ZrRuSn in P4/nmm, Sn-119 Moessbauer spectrometry / DFT-r2SCAN / isomer shift (IS) at the Sn site relative to CaSnO3 or SnO2: 1.67 mm/s / Sn quadrupole splitting: 0.37 mm/s / EFG tensor eigenvalue Vzz for Sn: -4.48 ×10²¹ V/m² / asymmetry parameter of the electric field gradient at Sn: 0.00
La2SnBi4 in I4/mmm, 119Sn Mössbauer spectrum / r2SCAN+rVV10 / isomer shift (IS) at the Sn site relative to CaSnO3 or SnO2: 2.60 mm/s / Sn quadrupole splitting: -1.08 mm/s / EFG tensor eigenvalue Vzz for Sn: 13.0 ×10²¹ V/m² / asymmetry parameter of the electric field gradient at Sn: 0.00